First-principles data

formula	symmetry	theory	energy of formation [eV per atom]
ordered KBr$_{0.25}$Cl$_{0.75}$	Cmmm	r²SCAN+rVV10	-2.21
KCaP	P4/nmm	PET-MAD-S 1.6 (machine-learned potential)	-0.98